Calculated properties

PBEsol+DMFT gives Zr2Ti2GeSi in P4mm an electronic heat capacity coefficient γ of 16.044 mJ/(mol K²). PBEsol+DMFT gives B2 RuAl in Pm-3m an electronic heat capacity coefficient γ of 4.594 mJ/(mol K²). PBEsol+DMFT predicts that NiN in F-43m has an electronic heat capacity coefficient γ of 5.272 mJ/(mol K²). PBEsol+DMFT gives CoAl2 in Fm-3m an electronic heat capacity coefficient γ of 5.580 mJ/(mol K²). PBEsol+DMFT gives HfRhCuZn in I-4m2 an electronic heat capacity coefficient γ of 2.572 mJ/(mol K²). PBEsol+DMFT gives V3RhGaTe8 in R3m an electronic heat capacity coefficient γ of 101.65 mJ/(mol K²). PBEsol+DMFT gives TiP in Fm-3m (on the lattice of AlP) an electronic heat capacity coefficient γ of 3.952 mJ/(mol K²). PBEsol+DMFT predicts that Ti2Ge2O7 in C2/m has an electronic heat capacity coefficient γ of 34.19 mJ/(mol K²).